When As₂Cd₂SSr₂ in No. 166 is calculated with r2SCAN+rVV10, the net moment is 0.00 μB/formula unit. We ran r2SCAN+U on Fe₂MnO₆Ti in No. 146 and found that its magnetic moment per formula unit is 5.0 μB. We ran r2SCAN on PbIrF6 in R-3 (remark: another spin order may be lower) and found that its total magnetic moment per formula unit is 1.00 μ_B. When AlB₆Fe₄Ni₁₈ in No. 44 is calculated with r2SCAN (remark: the magnetic order is undecided), the net moment per formula unit is 14.53 μB.